Computed values

ordered Mo0.125W0.875 [P4/mmm, #123] | PBEsol+DMFT | Sommerfeld coefficient γ 1.251 mJ/(mol K²)
Pt2Ni3(110) surface [I4/mmm, #139], thickness t = 7.6 Å | PBEsol+DMFT | Sommerfeld coefficient γ 68.75 mJ/(mol K²)
Pd4Au3Al [Fmmm, #69] | PBEsol+DMFT | Sommerfeld coefficient γ 4.024 mJ/(mol K²)
WCr2(001) surface [I4/mmm, #139], thickness t = 17.6 Å | PBEsol+DMFT | Sommerfeld coefficient γ 17.604 mJ/(mol K²)
δ-Ni2Al3 | PBEsol+DMFT | Sommerfeld coefficient γ 3.510 mJ/(mol K²)
NaBa2RuO6 [Fm-3m, #225] | PBEsol+DMFT | Sommerfeld coefficient γ 23.21 mJ/(mol K²)
rock-salt TiN [Fm-3m] | PBEsol+DMFT | Sommerfeld coefficient γ 2.330 mJ/(mol K²) [experiment: Sommerfeld coefficient = 2.5 mJ/(mol K²) (low-temperature specific heat)]
VMo3B4 [Pm, #6] | PBEsol+DMFT | Sommerfeld coefficient γ 10.312 mJ/(mol K²)
SnTi2O [Cmmm, #65] | PBEsol+DMFT | Sommerfeld coefficient γ 4.204 mJ/(mol K²)
CoCu3 [P-6m2, #187] | PBEsol+DMFT | Sommerfeld coefficient γ 29.820 mJ/(mol K²)
TiFe4Ir [F-43m], +1.2% uniaxial strain along [001] | PBEsol+DMFT | Sommerfeld coefficient γ 114.84 mJ/(mol K²)
IrCoPb2 [P4/mmm, #123] | PBEsol+DMFT | Sommerfeld coefficient γ 64.60 mJ/(mol K²)